Simulation summary

crystal & symmetry & functional & result \\
\hline
MgPd$_{5}$Te & No. 123 & HSE06 hybrid DFT & calculated bandgap energy 0.00 eV \\
CmRuCu & No. 74 & r2SCAN meta-GGA & Ru-site V$_{zz}$ -5.01 ×10²¹ V/m²; η$_{Q}$(Ru) 0.11; size of the Ru NMR quadrupolar coupling C$_{Q}$ 55.8 MHz; Ru NQR frequency ν$_{NQR}$ (highest line) 16.7 MHz; Cu-site V$_{zz}$ -5.47 ×10²¹ V/m²; η$_{Q}$(Cu) 0.01 \\
Sr3IrO5 & Pnnm & r2SCAN meta-GGA & maximum atomic magnetic moment μ$_{max}$ 0.30 μ_B; spontaneous magnetization 0.00 T; energy gain of the FM state over the most stable alternative spin configuration -15.8 meV per magnetic atom \\
InGa$_{2}$Al$_{2}$P$_{3}$Sb$_{2}$ & No. 8 & HSE06 hybrid DFT & maximum phonon frequency at Γ (simulation cell) 414.1 cm-1; excess enthalpy over a mechanical mixture of Imm2 Ga$_{3}$Al$_{2}$P$_{3}$Sb$_{2}$ and Imm2 In$_{3}$Al$_{2}$P$_{3}$Sb$_{2}$ 12.04 meV/atom \\